Simulation summary

Task: estimate the HSE06 result for the (100) surface of Sr2Ag2NiO2Se2 (I4/mmm) (7.9 Å film) (remark: doubtful).
Answer: calculated electronic band gap 0.64 eV